Computed values

[optB86b-vdW] CuSr (P63/mmc, No. 194): unit cell volume = 242.6 Å³, number of atoms in the cell = 8, volume per atom = 30.32 Å³
[r2SCAN+rVV10] YLiS2 (R-3m, No. 166): volume of the conventional unit cell (hexagonal axes, Z = 3) = 241.3 Å³, volume per atom = 20.11 Å³
[rVV10] C4H3BrN2 (P21/c, No. 14): cell volume = 482.9 Å³, number of atoms in the cell = 40
[r²SCAN] Ga2Pd3Sr (P6/mmm, No. 191): unit-cell volume = 110.6 Å³, number of atoms in the cell = 6, volume per atom = 18.44 Å³
[HSE] Co2Ru2YLaB4 (C222, No. 21): conventional cell volume = 277.1 Å³, number of atoms in the cell = 20
[GGA-PBEsol] LaScSi2O7 (C2): cell volume (Z = 2) = 279.2 Å³
[GGA-PBEsol] InAg3Sb2 (I4/mmm, No. 139): volume of the conventional unit cell (Z = 2) = 275.8 Å³, volume per atom = 22.98 Å³
[GGA-PBEsol] arsenic trioxide (P63mc, No. 186): unit cell volume (Z = 4) = 239.8 Å³, volume per atom = 11.99 Å³
[r2SCAN+rVV10] CsRbSn2Cl6 (C2/c): volume of the unit cell = 1510 Å³, number of formula units Z = 4
[GGA-PBEsol] AlGaNAs (R3m, No. 160): volume of the conventional unit cell (hexagonal axes, 24 atoms) = 390.2 Å³
[MACE-MPA-0 (machine-learned potential)] CdInEuSb2 (P3m1, No. 156): cell volume V (Z = 1) = 158.7 Å³, volume per atom = 31.73 Å³
[r²SCAN] Cr2MnGe (P21/m): volume of the conventional unit cell = 116.8 Å³, number of atoms in the cell = 8, volume per atom = 14.60 Å³
[r²SCAN] SnSb2Te4 (I-4m2, No. 119): volume of the conventional unit cell = 471.3 Å³, number of atoms in the cell = 14
[r²SCAN] Ti2KSbO6 (C2/c, No. 15): cell volume = 658.0 Å³, number of formula units Z = 4
[GGA-PBEsol] NiIr3Si4 (Pm, No. 6): volume of the conventional unit cell (Z = 1) = 109.5 Å³
[r2SCAN+rVV10] beta-germanium disulfide: volume of the conventional unit cell (Z = 16) = 1240 Å³